zinc-blende GaSb (space group F4̄3m) was studied in r2SCAN, where its unit cell volume (8 atoms) equals 231.0 Å³.

Sn2SiC (space group R3m) was studied in MACE-MPA-0 (machine-learned potential), where its unit cell volume (hexagonal axes, Z = 3) equals 253.7 Å³.

Within PBEsol, rhombohedral N₃Rb (space group R3̄m) is found to have a unit cell volume (hexagonal axes, 12 atoms) of 277.0 Å³.

Within r2SCAN, orthorhombic Fe₄Zn (space group Fmmm) is found to have a unit cell volume (Z = 4) of 241.6 Å³.

Within SevenNet-l3i5 (machine-learned potential), cubic CaGa₂Mg (space group Fm3̄m) is found to have a unit cell volume (Z = 4) of 340.9 Å³.

Within MACE-MPA-0 (machine-learned potential), Ba2SiGeO6 (space group Fm-3m) is found to have a unit cell volume of 479.7 Å³ and a number of formula units Z of 4.

monoclinic F₉K₃Ti₂ (space group C2) was studied in r2SCAN+U, where its unit cell volume (28 atoms) equals 406.8 Å³ and its volume per atom equals 14.53 Å³.

trigonal InNiSbZn (space group P3m1) was studied in SevenNet-0 (machine-learned potential), where its unit cell volume equals 78.55 Å³, its number of atoms in the cell equals 4 and its volume per atom equals 19.64 Å³.

Within r2SCAN, tetragonal AuCaHg₃ (space group I4mm) is found to have a unit cell volume of 248.2 Å³ and a number of formula units Z of 2.

Within vdW-DF-cx, orthorhombic I (space group Cmce) is found to have a unit cell volume of 309.9 Å³ and a number of atoms in the cell of 8.

KCr3O8 (space group C2/m) was studied in HSE06, where its unit cell volume equals 368.6 Å³, its number of formula units Z equals 2 and its volume per atom equals 15.36 Å³.

monoclinic B₂Sc₂Ta (space group C2/c) was studied in PBEsol, where its unit cell volume equals 316.3 Å³ and its number of formula units Z equals 4.

Within MS2, cubic GeLiRhZr (space group F4̄3m) is found to have a unit cell volume of 239.1 Å³ and a number of atoms in the cell of 16.

Within r2SCAN+rVV10, monoclinic AgPSe₃ (space group P2₁/c) is found to have a unit cell volume of 469.2 Å³, a number of formula units Z of 4 and a volume per atom of 23.46 Å³.

CdI2-type I₂Mn was studied in HSE06+D3 (remark: D3 may have made this false), where its unit cell volume (Z = 1) equals 95.16 Å³ and its volume per atom equals 31.72 Å³.

orthorhombic AgNaSe (space group Cmme) was studied in PET-MAD-S 1.6+D3(BJ) (machine-learned potential) (remark: doubtful: it relaxed to a cell whose proportions differ from the given one's by over 8%), where its unit cell volume equals 314.0 Å³ and its number of atoms in the cell equals 12.